{"compound": "InLa14Mg", "space_group": "P4/mmm, No. 123", "system": "(100) face, La2.5Mg0.5 (out of La3Mg) termination above 4 La and, on the other side, La0.5Mg0.5 (out of La3Mg) termination above 4 La", "method": "r2SCAN", "surface energy averaged over both terminations [J/m^2]": 0.82, "half the trace of the mean surface stress tensor (tensile positive) [N/m]": 0.7}
{"compound": "GeSiTi2", "space_group": "Amm2, No. 38", "system": "(111) face, Si termination above Ti and, on the other side, Ge termination above Ti", "method": "r2SCAN", "surface energy averaged over both terminations [J/m^2]": 1.33, "half the trace of the mean surface stress tensor (tensile positive) [N/m]": 2.4}
{"compound": "4M-yttrium fluoroselenide", "system": "(10-1) face, Se termination above Y (out of YSe) and Se and, on the other side, Se (out of YSe) termination above F", "method": "r2SCAN", "surface energy averaged over both terminations [J/m^2]": 0.64, "occupied surface-state energy relative to the VBM [eV]": 0.52, "half the trace of the mean surface stress tensor (tensile positive) [N/m]": 0.9}
{"compound": "MoPt2Si3", "space_group": "Pmc21", "system": "(001) surface, ending in Si over MoPt2 and, on the other side, ending in 2 Si over MoPt2", "method": "r2SCAN", "surface energy averaged over both terminations [J/m^2]": 2.23, "half the trace of the mean surface stress tensor (tensile positive) [N/m]": 1.9}
{"compound": "FeO6Sb2", "space_group": "P42/mnm, No. 136", "system": "(001) face, FeO2 termination above SbO2 and, on the other side, SbO2 termination above SbO2", "method": "r2SCAN", "surface energy averaged over both terminations [J/m^2]": 1.01, "half the trace of the mean surface stress tensor (tensile positive) [N/m]": 1.1}
{"compound": "BrCGd2", "space_group": "P63/mmc, No. 194", "system": "(0001) face, Gd termination above C and, on the other side, Br termination above Gd", "method": "r2SCAN", "surface energy averaged over both terminations [J/m^2]": 0.55, "half the trace of the mean surface stress tensor (tensile positive) [N/m]": 0.1}
{"compound": "LaNi2Rh3", "space_group": "P6/mmm, No. 191", "system": "(0001) face, 3 Rh termination above LaNi2 and, on the other side, LaNi2 termination above 3 Rh", "method": "r2SCAN", "surface energy averaged over both terminations [J/m^2]": 2.22, "half the trace of the mean surface stress tensor (tensile positive) [N/m]": 1.6}
{"compound": "AlMnRu2", "space_group": "Fm-3m, No. 225", "system": "(111) face, half a layer of Ru termination above Al and, on the other side, half a layer of Ru termination above Mn", "method": "r2SCAN", "surface energy averaged over both terminations [J/m^2]": 3.05, "half the trace of the mean surface stress tensor (tensile positive) [N/m]": 1.3}